Computed values

ZrTaC2 (P4/mmm) was studied in PET-OMat-S (machine-learned potential), where its elastic modulus C44 equals 167.2 GPa, its Voigt-Reuss-Hill Poisson ratio ν_VRH equals 0.216, its polycrystalline longitudinal sound velocity equals 7.099 km/s, its polycrystalline transverse sound velocity equals 4.274 km/s and its Debye temperature derived from elastic moduli equals 614.2 K.

AlB2-type NbB2 (P6/mmm) was studied in GGA-PBEsol, where its elastic modulus C44 equals 240.8 GPa, its max. Γ phonon freq. (computed cell) equals 812.2 1/cm, its Voigt-Reuss-Hill Poisson ratio ν_VRH equals 0.202, its polycrystalline longitudinal sound velocity equals 9.303 km/s, its polycrystalline transverse sound velocity equals 5.685 km/s and its Debye temperature derived from elastic moduli equals 895.4 K. Experimentally, it has a Debye temperature of 701 K.

Within PET-OMAD-S (machine-learned potential), TaP (I4_1md) (at 2 gigapascals) is found to have an elastic modulus C44 of 108.4 GPa, a Voigt-Reuss-Hill Poisson ratio ν_VRH of 0.276, a polycrystalline longitudinal sound velocity of 5.583 km/s, a polycrystalline transverse sound velocity of 3.107 km/s and a Debye temperature derived from elastic moduli of 414.9 K.

Within LDA, rock-salt TiN (Fm-3m) is found to have an elastic modulus C44 of 177.9 GPa, a Voigt-Reuss-Hill Poisson ratio ν_VRH of 0.228, a polycrystalline longitudinal sound velocity of 10.35 km/s, a polycrystalline transverse sound velocity of 6.143 km/s and a Debye temperature derived from elastic moduli of 970.4 K. Experimentally, it has a C44 of 163 GPa (cubic), a Poisson's ratio of 0.25, a longitudinal speed of sound of 9.4 km/s (Brillouin scattering), a transverse speed of sound of 5.72 km/s (Brillouin scattering) and a Debye temperature of 636 K (rock-salt (B1)).